Computed values

* tetragonal tricopper silicide (Cu$_3$Si) in I4/mmm: r2SCAN λ$_{ep}$ 0.26, partial λ of the lowest three phonon branches relative to λ$_{tot}$ 32 %, superconducting transition temperature 0.00 K, superconducting critical temperature T$_c$ (anisotropic calculation) 0.00 K, renormalized Sommerfeld coefficient γ$_0$(1 + λ$_{ep}$) 3.2 mJ/(K² mol of formula units), D(E$_F$) including both spins 0.27 per eV per atom
* cubic AgCr$_2$Te$_4$ in Fd$\bar{3}$m: PBEsol spin-resolved e-ph coupling parameter λ (minority spin) 0.20, transport EPC parameter in the minority spin channel 0.20
* BaCaAg4 in P6/mmm: r2SCAN λ$_{ep}$ 0.22, partial λ of the lowest three phonon branches relative to λ$_{tot}$ 40 %, superconducting transition temperature 0.00 K, superconducting critical temperature T$_c$ (anisotropic calculation) 0.00 K, renormalized Sommerfeld coefficient γ$_0$(1 + λ$_{ep}$) 5.3 mJ/(K² mol of formula units), D(E$_F$) including both spins 0.31 per eV per atom
* DyRu2Si2 in I4/mmm: r2SCAN λ$_{ep}$ 0.30, partial λ of the lowest three phonon branches relative to λ$_{tot}$ 25 %, superconducting T$_c$ without 4f moments 0.00 K, SC transition temperature including gap anisotropy in the absence of 4f moments 0.00 K, renormalized Sommerfeld coefficient γ$_0$(1 + λ$_{ep}$) 6.2 mJ/(K² mol of formula units), D(E$_F$) including both spins 0.41 per eV per atom
* tetragonal Al$_4$PdPt$_3$Sr$_2$ in P$\bar{4}$m2: PBEsol with spin–orbit coupling λ$_{ep}$ 0.42, partial λ of the lowest three phonon branches relative to λ$_{tot}$ 38 %, superconducting transition temperature 0.22 K, superconducting critical temperature T$_c$ (anisotropic calculation) 0.24 K, Tc (McMillan) 0.28 K, superconducting transition temperature from the Allen–Dynes formula 0.29 K
* tetragonal AsPd$_5$Sc in P4/mmm: r2SCAN λ$_{ep}$ 0.17, partial λ of the lowest three phonon branches relative to λ$_{tot}$ 34 %, superconducting transition temperature 0.00 K, superconducting critical temperature T$_c$ (anisotropic calculation) 0.00 K, renormalized Sommerfeld coefficient γ$_0$(1 + λ$_{ep}$) 4.4 mJ/(K² mol of formula units), D(E$_F$) including both spins 0.23 per eV per atom
* monoclinic C$_3$Hf$_2$Zr$_2$ in C2/m: r2SCAN λ$_{ep}$ 0.33, partial λ of the lowest three phonon branches relative to λ$_{tot}$ 15 %, superconducting transition temperature 0.00 K, superconducting critical temperature T$_c$ (anisotropic calculation) 0.12 K, renormalized Sommerfeld coefficient γ$_0$(1 + λ$_{ep}$) 7.1 mJ/(K² mol of formula units), D(E$_F$) including both spins 0.32 per eV per atom
* tetragonal NbTa$_4$W in P4/mmm: PBEsol with spin–orbit coupling λ$_{ep}$ 0.68, partial λ of the lowest three phonon branches relative to λ$_{tot}$ 27 %, superconducting transition temperature 3.8 K, superconducting critical temperature T$_c$ (anisotropic calculation) 3.9 K, Tc (McMillan) 4.1 K, superconducting transition temperature from the Allen–Dynes formula 4.2 K
* orthorhombic BaPdSb$_2$ in Cmcm: r2SCAN λ$_{ep}$ 0.37, partial λ of the lowest three phonon branches relative to λ$_{tot}$ 22 %, superconducting transition temperature 0.00 K, superconducting critical temperature T$_c$ (anisotropic calculation) 0.11 K, renormalized Sommerfeld coefficient γ$_0$(1 + λ$_{ep}$) 3.6 mJ/(K² mol of formula units), D(E$_F$) including both spins 0.28 per eV per atom
* L12 YPt3 in Pm-3m: PBEsol with spin–orbit coupling λ$_{ep}$ 0.28, partial λ of the lowest three phonon branches relative to λ$_{tot}$ 42 %, superconducting transition temperature 0.00 K, superconducting critical temperature T$_c$ (anisotropic calculation) 0.00 K, renormalized Sommerfeld coefficient γ$_0$(1 + λ$_{ep}$) 9.9 mJ/(K² mol of formula units), D(E$_F$) including both spins 0.82 per eV per atom
* hexagonal Al$_3$Zr$_4$ in P6/mmm: r2SCAN λ$_{ep}$ 0.30, partial λ of the lowest three phonon branches relative to λ$_{tot}$ 14 %, superconducting transition temperature 0.00 K, superconducting critical temperature T$_c$ (anisotropic calculation) 0.00 K, renormalized Sommerfeld coefficient γ$_0$(1 + λ$_{ep}$) 9.8 mJ/(K² mol of formula units), D(E$_F$) including both spins 0.46 per eV per atom
* orthorhombic MgRh$_3$Y$_3$Zn$_2$ in Amm2: r2SCAN λ$_{ep}$ 0.37, partial λ of the lowest three phonon branches relative to λ$_{tot}$ 28 %, superconducting transition temperature 0.00 K, superconducting critical temperature T$_c$ (anisotropic calculation) 0.10 K, renormalized Sommerfeld coefficient γ$_0$(1 + λ$_{ep}$) 13 mJ/(K² mol of formula units), D(E$_F$) including both spins 0.44 per eV per atom
* hexagonal AsPtSm in P6$_3$/mmc: r2SCAN λ$_{ep}$ 0.28, partial λ of the lowest three phonon branches relative to λ$_{tot}$ 21 %, superconducting T$_c$ without 4f moments 0.00 K, SC transition temperature including gap anisotropy in the absence of 4f moments 0.00 K, renormalized Sommerfeld coefficient γ$_0$(1 + λ$_{ep}$) 2.4 mJ/(K² mol of formula units), D(E$_F$) including both spins 0.27 per eV per atom
* rhombohedral C$_3$NSc$_8$ in R$\bar{3}$m: r2SCAN λ$_{ep}$ 0.14, partial λ of the lowest three phonon branches relative to λ$_{tot}$ 9 %, superconducting transition temperature 0.00 K, superconducting critical temperature T$_c$ (anisotropic calculation) 0.00 K, renormalized Sommerfeld coefficient γ$_0$(1 + λ$_{ep}$) 12 mJ/(K² mol of formula units), D(E$_F$) including both spins 0.38 per eV per atom